We ran DFT-PBEsol on ZrHf2SiO8 [No. 6] and found that its unit cell volume is 131.0 Å³, its number of atoms in the cell is 12 and its volume per atom is 10.92 Å³.
When Zr2Rb3I7 [No. 51] is calculated with r²SCAN+rVV10, the unit cell volume (48 atoms) is 1888 Å³.
When RhPt6Ge [Amm2] is calculated with DFT-r2SCAN, the unit cell volume is 500.5 Å³, the number of formula units Z is 4 and the volume per atom is 15.64 Å³.
When NaK2BP2 [No. 12] is calculated with DFT-r2SCAN, the unit cell volume is 650.4 Å³, the number of formula units Z is 4 and the volume per atom is 27.10 Å³.
We ran DFT-r2SCAN on Cs2(OH)F [P21/m] and found that its unit cell volume is 233.5 Å³ and its number of formula units Z is 2.
We ran DFT-r2SCAN on FePtAl [P63/mmc] and found that its unit cell volume is 84.30 Å³ and its number of atoms in the cell is 6.
When Pd4GeSi3 [R3] is calculated with DFT-PBEsol, the unit cell volume (hexagonal axes) is 345.1 Å³ and the number of formula units Z is 3.
When AuCuS [No. 67] is calculated with HSEsol, the unit cell volume (12 atoms) is 262.0 Å³ and the volume per atom is 21.83 Å³.
We ran MACE-MPA-0+D3(BJ) (machine-learned potential) on InGaSSe [P3m1] and found that its unit cell volume (8 atoms) is 207.2 Å³ and its volume per atom is 25.91 Å³.
When MoW2S6 [No. 8] is calculated with PET-OMat-S+D3(BJ) (machine-learned potential), the unit cell volume is 316.5 Å³, the number of atoms in the cell is 18 and the volume per atom is 17.58 Å³.
When Au4Pd3Mg2 [No. 12] is calculated with DFT-r2SCAN, the unit cell volume (Z = 2) is 294.5 Å³.
We ran r²SCAN-L on ordered Hf0.5Zr0.5Rh2 [No. 216] and found that its unit cell volume is 395.9 Å³ and its number of atoms in the cell is 24.
When ordered Cd0.5Hg0.5S [No. 160] is calculated with Stillinger-Weber (force field), the unit cell volume (hexagonal axes, 12 atoms) is 299.8 Å³ and the volume per atom is 24.98 Å³.
When CuNb [No. 10] is calculated with DFT-PBEsol, the unit cell volume is 86.89 Å³ and the number of formula units Z is 3.
When Cs2SiH2F4 [No. 12] is calculated with DFT-PBEsol, the unit cell volume is 306.4 Å³, the number of formula units Z is 2 and the volume per atom is 17.02 Å³.
When Sc4O5F2 [I4cm] is calculated with DFT-r2SCAN, the unit cell volume is 1019 Å³ and the number of atoms in the cell is 88.